DFT results

AlSiCN [Pmn21], wavelength: 248, thickness: 2000, diameter: 50, bias: 3, gap: HSE06, bands: semilocal by AMSET (on r2SCAN's bands) → electron mobility (μe) in the PD 964.2 cm² V⁻¹ s⁻¹, μh (photodiode) 314.3 cm² V⁻¹ s⁻¹